## Nb2RuAl3 (R-3m)
PET-OMAD-S (machine-learned potential) results
GH: 86.69 GPa
isotropic Young's modulus in the Voigt–Reuss–Hill (VRH) scheme: 220.6 GPa
elastic constant C11: 266.4 GPa
elastic constant C12: 94.26 GPa
elastic constant C13: 117.5 GPa
elastic constant C33: 262.9 GPa

## Sr2CaBi2 (Cmc2_1, #36)
SevenNet-0 (machine-learned potential) results
GH: 8.34 GPa
isotropic Young's modulus in the Voigt–Reuss–Hill (VRH) scheme: 22.31 GPa
Poisson's ratio νH in the Hill approximation: 0.337
vL (polycrystal): 2.484 km/s
polycrystalline transverse sound velocity: 1.232 km/s
Debye temperature ΘD from the average sound velocity: 122.2 K